Computed values

At the DFT-PBEsol level, MoPt5 (P-62m, no. 189) (remark: without LO-TO splitting) shows a top zone-centre optical mode of 191 cm^-1.